We ran r²SCAN on YMg14Zr (space group P-6m2) and found that its ρ × λ (worst axis) is 22.9 ×10⁻¹⁶ Ω m² and its transport spin polarization P_t is -9 %.
We ran r²SCAN on LaAu3Al7 (space group R-3c) and found that its ρ × λ (worst axis) is 67.6 ×10⁻¹⁶ Ω m².
We ran r²SCAN on ZrIrIn (space group Pnma) and found that its ρ × λ (worst axis) is 25.3 ×10⁻¹⁶ Ω m².
When Sc3Ga2Al (space group Cmmm) is calculated with r²SCAN, the ρ × λ (worst axis) is 21.7 ×10⁻¹⁶ Ω m².
We ran r²SCAN on CoRuAl2 (space group P4/mmm) and found that its ρ × λ (worst axis) is 14.7 ×10⁻¹⁶ Ω m².
We ran r²SCAN on LaScPt2 (space group Amm2) and found that its ρ × λ (worst axis) is 30.3 ×10⁻¹⁶ Ω m².
When Hf5Fe4Ni (space group P4/mmm) is calculated with r²SCAN, the ρ × λ (worst axis) is 28.8 ×10⁻¹⁶ Ω m².
We ran r²SCAN on Y2ZnGa3 (space group Imm2) and found that its ρ × λ (worst axis) is 16.2 ×10⁻¹⁶ Ω m².